Compound; Space group; System; Theory; Result
HfNbS₄; P2/m; two-dimensional structure, 3 ML; PBE+D3(BJ); cleavage energy 0.5 J/m2
SrGa₂P₂; P6₃/mmc; -; r²SCAN; "density-of-states mass of the electrons 1.24 mₑ; electron mass in the lightest direction 0.25 mₑ; electron mass in the heaviest direction 1.48 mₑ; electrons' distance to the next band at their edge 0.18 eV; density-of-states mass of the holes 0.22 mₑ; hole mass in the lightest direction 0.09 mₑ"